Calculations on famatinite-type In$_{0.75}$Ga$_{0.25}$As with r2SCAN meta-GGA yield an a-axis length of 6.000 Å, a c of 11.98 Å, a density of 5.498 g/cm³ and a mean NN distance of 2.535 Å. Calculations on trigonal FeTiSbO$_6$ (P$\bar{3}$1c, #163) with r2SCAN+U yield an energy above hull (E$_{hull}$) of 109 meV per atom, a density of 5.47 g/cm³ and an E$_{form}$ (SOC) of -2.116 eV per atom. With r2SCAN meta-GGA, we obtain for tetragonal BeAu$_2$Br$_4$ (I$\bar{4}$2m, #121) a hole effective mass (harmonic mean over directions) of 0.803 mₑ. Calculations on orthorhombic CrIrO$_4$ (Cmmm, #65) with r2SCAN+U yield a Cr 3d electron count per atom (filled states) of 4.0, an occupied Cr 3d band center relative to the Fermi level of -2.90 eV, an Ir 5d electron count per atom (filled states) of 6.5, an occupied Ir 5d band center relative to the Fermi level of -3.87 eV, an O 2p electron count per atom (filled states) of 4.9 and an occupied O 2p band center relative to the Fermi level of -4.46 eV.